Simulation summary

Within r2SCAN+rVV10, C₆H₁₂ClCuNO₅ (Cc) is found to have a 11 component of the elastic stiffness tensor in Voigt notation of 43.7 GPa, a 12 component of the elastic stiffness tensor in Voigt notation of 14.9 GPa, a 13 component of the elastic stiffness tensor in Voigt notation of 22.0 GPa, a 22 component of the elastic stiffness tensor in Voigt notation of 36.8 GPa, a 23 component of the elastic stiffness tensor in Voigt notation of 16.6 GPa and a 33 component of the elastic stiffness tensor in Voigt notation of 45.7 GPa.

Y₄Te₄O₂₆S₄ (P1̄) was studied in r²SCAN, where its 45 component of the elastic stiffness tensor in Voigt notation equals -1.2 GPa, its 46 component of the elastic stiffness tensor in Voigt notation equals -0.2 GPa and its 56 component of the elastic stiffness tensor in Voigt notation equals -0.3 GPa.

C₄H₆O₇Sr (P2₁) was studied in r2SCAN+rVV10, where its 46 component of the elastic stiffness tensor in Voigt notation equals 2.8 GPa.

Within r²SCAN, BaAg2GeF8 (P2/m) is found to have a 44 component of the elastic stiffness tensor in Voigt notation of 8.7 GPa, a 55 component of the elastic stiffness tensor in Voigt notation of 8.7 GPa, a 66 component of the elastic stiffness tensor in Voigt notation of 6.3 GPa, a 15 component of the elastic stiffness tensor in Voigt notation of -8.9 GPa, a 25 component of the elastic stiffness tensor in Voigt notation of -3.2 GPa and a 35 component of the elastic stiffness tensor in Voigt notation of -12.1 GPa.

Sc2PdPt3Si4 (P-4m2) was studied in r²SCAN, where its 11 component of the elastic stiffness tensor in Voigt notation equals 203 GPa, its 12 component of the elastic stiffness tensor in Voigt notation equals 118 GPa, its 13 component of the elastic stiffness tensor in Voigt notation equals 169 GPa, its 33 component of the elastic stiffness tensor in Voigt notation equals 220 GPa, its 44 component of the elastic stiffness tensor in Voigt notation equals 51.8 GPa and its 66 component of the elastic stiffness tensor in Voigt notation equals 25.7 GPa.

La2AuO4 (Cmce) was studied in r²SCAN, where its 11 component of the elastic stiffness tensor in Voigt notation equals 157 GPa, its 12 component of the elastic stiffness tensor in Voigt notation equals 61.4 GPa, its 13 component of the elastic stiffness tensor in Voigt notation equals 62.0 GPa, its 22 component of the elastic stiffness tensor in Voigt notation equals 265 GPa, its 23 component of the elastic stiffness tensor in Voigt notation equals 117 GPa and its 33 component of the elastic stiffness tensor in Voigt notation equals 266 GPa.

PtP₂S₆ (R3) was studied in r2SCAN+rVV10, where its 15 component of the elastic stiffness tensor in Voigt notation equals 3.1 GPa.

BiCoAs (P2₁/c) was studied in r²SCAN, where its 46 component of the elastic stiffness tensor in Voigt notation equals -22.8 GPa.

AlGa₃Ca₂ (Cm) was studied in r²SCAN, where its 44 component of the elastic stiffness tensor in Voigt notation equals 43.9 GPa, its 55 component of the elastic stiffness tensor in Voigt notation equals 30.1 GPa, its 66 component of the elastic stiffness tensor in Voigt notation equals 45.0 GPa, its 15 component of the elastic stiffness tensor in Voigt notation equals 2.0 GPa, its 25 component of the elastic stiffness tensor in Voigt notation equals 10.2 GPa and its 35 component of the elastic stiffness tensor in Voigt notation equals -4.0 GPa.

Cu4MnSi2S7 (C2) was studied in r2SCAN and PBEsol+U, where its 11 component of the elastic stiffness tensor in Voigt notation equals 130 GPa, its 12 component of the elastic stiffness tensor in Voigt notation equals 70.0 GPa, its 13 component of the elastic stiffness tensor in Voigt notation equals 53.6 GPa, its 22 component of the elastic stiffness tensor in Voigt notation equals 115 GPa, its 23 component of the elastic stiffness tensor in Voigt notation equals 70.8 GPa and its 33 component of the elastic stiffness tensor in Voigt notation equals 133 GPa.

Within r²SCAN, Pt₆La₂Sb (C2/m) is found to have a 46 component of the elastic stiffness tensor in Voigt notation of -4.9 GPa.

Within r2SCAN+U, Ni₅Se₄O₁₂Br₂ (P1̄) is found to have a 44 component of the elastic stiffness tensor in Voigt notation of 24.5 GPa, a 55 component of the elastic stiffness tensor in Voigt notation of 25.0 GPa, a 66 component of the elastic stiffness tensor in Voigt notation of 37.5 GPa, a 14 component of the elastic stiffness tensor in Voigt notation of 4.9 GPa, a 15 component of the elastic stiffness tensor in Voigt notation of -2.8 GPa and a 16 component of the elastic stiffness tensor in Voigt notation of 4.4 GPa.

Within r²SCAN, In₃PtBa (I4mm) is found to have a 11 component of the elastic stiffness tensor in Voigt notation of 93.9 GPa, a 12 component of the elastic stiffness tensor in Voigt notation of 24.5 GPa, a 13 component of the elastic stiffness tensor in Voigt notation of 52.8 GPa, a 33 component of the elastic stiffness tensor in Voigt notation of 90.8 GPa, a 44 component of the elastic stiffness tensor in Voigt notation of 25.9 GPa and a 66 component of the elastic stiffness tensor in Voigt notation of 20.6 GPa.

PbCo₃P₄O₁₄ (P2₁/c) was studied in r2SCAN+U, where its 46 component of the elastic stiffness tensor in Voigt notation equals -6.1 GPa.

Within r2SCAN+U and HSE06, MnPtSbO6 (Pc) is found to have a 11 component of the elastic stiffness tensor in Voigt notation of 246 GPa, a 12 component of the elastic stiffness tensor in Voigt notation of 184 GPa, a 13 component of the elastic stiffness tensor in Voigt notation of 181 GPa, a 22 component of the elastic stiffness tensor in Voigt notation of 242 GPa, a 23 component of the elastic stiffness tensor in Voigt notation of 180 GPa and a 33 component of the elastic stiffness tensor in Voigt notation of 431 GPa.

Within r²SCAN, Ni2IrCu2Zn2 (C2/m) is found to have a 11 component of the elastic stiffness tensor in Voigt notation of 296 GPa, a 12 component of the elastic stiffness tensor in Voigt notation of 160 GPa, a 13 component of the elastic stiffness tensor in Voigt notation of 113 GPa, a 22 component of the elastic stiffness tensor in Voigt notation of 240 GPa, a 23 component of the elastic stiffness tensor in Voigt notation of 153 GPa and a 33 component of the elastic stiffness tensor in Voigt notation of 277 GPa.